1. MnP-type PdGe: PBEsol+DMFT Sommerfeld coefficient γ 1.082 mJ/(mol K²)
2. orthorhombic ordered Mg0.5Zn0.5S (space group Pna2_1, no. 33): first-order quasi-harmonic phonons in HSE06 (with r2SCAN's k-mesh correction) average linear thermal expansion coefficient at 300 K (HSE06) 6.5 ×10⁻⁶ K⁻¹, mean linear thermal expansion coefficient from 300 to 1000 K calculated with HSE06 7.5 ×10⁻⁶ K⁻¹, HSE06-calculated mean Grüneisen constant at 300 K 0.74, thermal pressure coefficient γ_V at 300 K calculated with HSE06 1.28 MPa/K, B_Reuss at 300 K from HSE06 64.7 GPa, isobaric molar heat capacity at 300 K using the HSE06 hybrid functional 44.8 J/(mol K)
3. tetragonal MgAl2GeN4 (space group I-42m, no. 121): first-order quasi-harmonic phonons in HSE06 (with r2SCAN's k-mesh correction) B_Reuss at 300 K from HSE06 185.8 GPa, mean linear thermal expansion coefficient from 300 to 1000 K calculated with HSE06 5.2 ×10⁻⁶ K⁻¹, average linear thermal expansion coefficient at 300 K (HSE06) 3.4 ×10⁻⁶ K⁻¹, HSE06-calculated mean Grüneisen constant at 300 K 0.79, isobaric molar heat capacity at 300 K using the HSE06 hybrid functional 128.0 J/(mol K), thermal pressure coefficient γ_V at 300 K calculated with HSE06 1.89 MPa/K
4. TiFe2In (space group P4/mmm): PBEsol+DMFT Sommerfeld coefficient γ 56.88 mJ/(mol K²)
5. Fe3Ni13 (space group P-6m2): r2SCAN formation energy relative to the convex hull 20 meV atom⁻¹, atomisation energy per atom 4.73 eV/atom, density of states at the Fermi energy 0.74 per eV per atom, bare Sommerfeld coefficient 28.0 mJ/(mol K²), mass per unit volume 8.97 g/cm³
6. rhombohedral RhPt (space group R-3m, no. 166): PBEsol+DMFT Sommerfeld coefficient γ 9.250 mJ/(mol K²)
7. cubic NbRu (space group Pm-3m, no. 221): PET-MAD, harmonic, at constant volume, on a structure that the potential relaxed and DFT didn't harmonic phonon heat capacity at 298 K calculated with a machine-learned potential 47.8 J/(mol K)
8. monoclinic BiAlS2 (space group C2/c, no. 15): r2SCAN formation energy relative to the convex hull 29 meV atom⁻¹, atomisation energy per atom 3.82 eV/atom, density of states at the Fermi energy 0.10 per eV per atom, bare Sommerfeld coefficient 0.92 mJ/(mol K²), mass per unit volume 5.66 g/cm³, formation energy with SOC -0.853 eV/atom
9. rhombohedral MnIn2TiO6 (space group R3, no. 146): r2SCAN+U constant-volume heat capacity at 50 K 27 J/(mol K), constant-volume heat capacity at 100 K 78 J/(mol K), constant-volume heat capacity at 200 K 157 J/(mol K), constant-volume heat capacity at 298 K 196 J/(mol K), constant-volume heat capacity at 600 K 234 J/(mol K), constant-volume heat capacity at 1000 K 243 J/(mol K)
10. rhombohedral NiB4 (space group R-3m, no. 166), biaxially strained by -1.6% in the (0001) plane: PBEsol+DMFT Sommerfeld coefficient γ 1.800 mJ/(mol K²)
11. orthorhombic Ca4Bi6O13 (space group Amm2, no. 38): r2SCAN constant-volume heat capacity at 50 K 120 J/(mol K), constant-volume heat capacity at 100 K 255 J/(mol K), constant-volume heat capacity at 200 K 416 J/(mol K), constant-volume heat capacity at 298 K 488 J/(mol K), constant-volume heat capacity at 600 K 547 J/(mol K), constant-volume heat capacity at 1000 K 564 J/(mol K); vs experimental value: heat capacity 504.1 J/(mol K) (298.15 K)
12. tetragonal VNi14Cu (space group P4/mmm, no. 123): r2SCAN formation energy relative to the convex hull 37 meV atom⁻¹, atomisation energy per atom 4.63 eV/atom, density of states at the Fermi energy 1.16 per eV per atom, bare Sommerfeld coefficient 43.7 mJ/(mol K²), mass per unit volume 9.11 g/cm³
13. monoclinic PdTiTe4 (space group P2/m, no. 10): r2SCAN+rVV10 formation energy relative to the convex hull 82 meV atom⁻¹, atomisation energy per atom 3.74 eV/atom, density of states at the Fermi energy 0.54 per eV per atom, bare Sommerfeld coefficient 7.62 mJ/(mol K²), mass per unit volume 6.89 g/cm³, formation energy with SOC -0.510 eV/atom
14. tetragonal NbSiP (space group P4/nmm, no. 129), applied [001]–[110] shear of +4.5%: PBEsol+DMFT Sommerfeld coefficient γ 1.167 mJ/(mol K²)
15. monoclinic La2UPuN4 (space group P2/m, no. 10): r2SCAN formation energy relative to the convex hull 0.0 meV atom⁻¹, atomisation energy per atom 6.07 eV/atom, density of states at the Fermi energy 0.45 per eV per atom, bare Sommerfeld coefficient 8.56 mJ/(mol K²), mass per unit volume 10.33 g/cm³, formation energy with SOC -1.629 eV/atom
16. monoclinic CaPtBr5 (space group C2/c, no. 15): r2SCAN+rVV10 formation energy relative to the convex hull 44 meV atom⁻¹, atomisation energy per atom 3.37 eV/atom, density of states at the Fermi energy 0.10 per eV per atom, bare Sommerfeld coefficient 1.68 mJ/(mol K²), mass per unit volume 5.18 g/cm³, formation energy with SOC -1.118 eV/atom